With r²SCAN, we obtain for MgZn₂Ga₈ (C2/m, #12) an energy above the convex hull of 110 meV per atom, a cohesive energy of the solid of 2.42 eV atom⁻¹, a D(EF) of 0.34 per eV per atom, an unrenormalised electronic heat capacity coefficient of 8.8 mJ/(mol K²) and a density of 6.21 g/cm3.

Calculations on ordered Ga₀.₅Al₀.₅Sb (R3m, #160) with GGA-PBEsol yield a minimum optical phonon frequency ω_min at the Γ point (imaginary modes negative) of 44.66 1/cm and a constant-pressure heat capacity at 300 K of 46.74 J/(mol K).

With PBEsol+DMFT, we obtain for ordered MoSi₀.₅Ge₁.₅ (Amm2, #38) a Sommerfeld coefficient γ of 0.756 mJ/(mol K²).

With PBEsol+DMFT, we obtain for Ti₂Ge (I4/mcm, #140) a Sommerfeld coefficient γ of 4.131 mJ/(mol K²).

Calculations on La₂Pd₅Ag (I4/mmm, #139) with r²SCAN yield an energy above the convex hull of 18 meV per atom, a cohesive energy of the solid of 4.62 eV atom⁻¹, a D(EF) of 0.15 per eV per atom, an unrenormalised electronic heat capacity coefficient of 2.80 mJ/(mol K²) and a density of 10.04 g/cm3.

With r²SCAN, we obtain for Hf₄GeC₂As (P-6m2, #187) an energy above the convex hull of 38 meV per atom, a cohesive energy of the solid of 6.92 eV atom⁻¹, a D(EF) of 0.30 per eV per atom, an unrenormalised electronic heat capacity coefficient of 5.60 mJ/(mol K²), a density of 11.61 g/cm3 and a formation energy with SOC of -0.988 eV atom⁻¹.

With r²SCAN, we obtain for Sc₃FeAl₃Si₂ (P-62m, #189) an energy above the convex hull of 0.0 meV per atom, a cohesive energy of the solid of 4.75 eV atom⁻¹, a D(EF) of 0.24 per eV per atom, an unrenormalised electronic heat capacity coefficient of 5.04 mJ/(mol K²) and a density of 3.64 g/cm3.

With r²SCAN, we obtain for SrCu4Al8 (I4/mmm) an energy above the convex hull of 31 meV per atom, a cohesive energy of the solid of 3.81 eV atom⁻¹, a D(EF) of 0.21 per eV per atom, an unrenormalised electronic heat capacity coefficient of 6.4 mJ/(mol K²) and a density of 4.59 g/cm3.

With a learned potential, harmonic, on a structure that the potential relaxed and DFT didn't, we obtain for Sr₆Mg₂Cd₁₂SnAs₁₄ (P-3, #147) (element: Sn) a first phononic band gap edge ratio from a machine-learned interatomic potential (upper/lower, 1 when there is no gap) of 1.23, a zero-point energy from a machine-learned potential of 23.7 meV per atom, a harmonic lattice entropy at 298 K from ML force field phonons of 1410 J/(mol K), a Sn-projected average phonon frequency ⟨ω⟩ (ML potential) of 58 1/cm and a one-dimensional root-mean-square displacement of tin at 298 K (MLIP) of 0.172 Å.

With r2SCAN+rVV10, we obtain for Na₂CeInSe₄ (P2/m, #10) an energy above the convex hull of 40 meV per atom, a cohesive energy of the solid of 3.95 eV atom⁻¹, a D(EF) of 0.32 per eV per atom, an unrenormalised electronic heat capacity coefficient of 6.08 mJ/(mol K²) and a density of 5.01 g/cm3.

Calculations on LaCuAu₁₁ (C2/m, #12) with r²SCAN yield an energy above the convex hull of 12 meV per atom, a cohesive energy of the solid of 3.76 eV atom⁻¹, a D(EF) of 0.29 per eV per atom, an unrenormalised electronic heat capacity coefficient of 8.7 mJ/(mol K²), a density of 16.11 g/cm3 and a formation energy with SOC of -0.262 eV atom⁻¹.

Calculations on Hf3In (I4/mmm) with r²SCAN yield an energy above the convex hull of 0.0 meV per atom, a cohesive energy of the solid of 5.56 eV atom⁻¹, a D(EF) of 0.74 per eV per atom, an unrenormalised electronic heat capacity coefficient of 7.00 mJ/(mol K²), a density of 12.4 g/cm3 and a formation energy with SOC of -0.186 eV atom⁻¹.

Calculations on Ba₃Ge₆O₁₂N₂ (P-3, #147) with r²SCAN yield a vibrational entropy at 50 K of 58 J/(mol K), a vibrational entropy at 100 K of 166 J/(mol K), a vibrational entropy at 200 K of 363 J/(mol K), a vibrational entropy at 298 K of 520 J/(mol K), a vibrational entropy at 600 K of 856 J/(mol K) and a vibrational entropy at 1000 K of 1132 J/(mol K).

Calculations on Hf2AuIn (P4/mmm) with r²SCAN yield an energy above the convex hull of 69 meV per atom, a cohesive energy of the solid of 5.00 eV atom⁻¹, a D(EF) of 0.65 per eV per atom, an unrenormalised electronic heat capacity coefficient of 6.16 mJ/(mol K²), a density of 13.76 g/cm3 and a formation energy with SOC of -0.379 eV atom⁻¹.

Calculations on CoIrNi₂Cu₈ (I4/mmm, #139) with PBEsol+DMFT yield a Sommerfeld coefficient γ of 73.90 mJ/(mol K²).

Calculations on V₈MoRu₂ (C2/m, #12) with r²SCAN yield an energy above the convex hull of 0.0 meV per atom, a cohesive energy of the solid of 5.34 eV atom⁻¹, a D(EF) of 0.59 per eV per atom, an unrenormalised electronic heat capacity coefficient of 15.3 mJ/(mol K²) and a density of 7.96 g/cm3.